MACE-MPA-0 (machine-learned potential) gives Ni5Pb in R32 a lowest Γ-point phonon frequency excluding acoustic modes (imaginary reported as negative) of 65.95 1/cm.

r²SCAN gives Cu2NiSiO4 in P2/m (-1.6% uniaxial strain along [001]) a lowest Γ-point phonon frequency excluding acoustic modes (imaginary reported as negative) of 88.40 1/cm.

HSE predicts that MoWO6 in R3m (under uniaxial strain of +2% in the [0001] direction) has a lowest Γ-point phonon frequency excluding acoustic modes (imaginary reported as negative) of 28.78 1/cm.

GGA-PBEsol predicts that CdPb5Se6 in C2/m has a lowest Γ-point phonon frequency excluding acoustic modes (imaginary reported as negative) of 38.45 1/cm.